We ran r²SCAN+U on Li4Mn3OF11 (P1) and found that its heat of formation is -2.9 eV/atom.
We ran r²SCAN on stannite ZnCu2SiTe4 (I-42m, tetragonal) and found that its Frohlich mass (hole) is 0.37 m_e and its electron Fröhlich mass is 0.22 m_e.
When Li8CeO6 (R-3) is calculated with r²SCAN, the αh is 5.27, the hole-polaron binding energy Eb is 423 meV and the average LO phonon energy is 74 meV.
We ran r²SCAN+rVV10 on C12H9ClN4Pt (C2/c, monoclinic) and found that its E_coh with spin-orbit coupling is 5.14 eV/atom.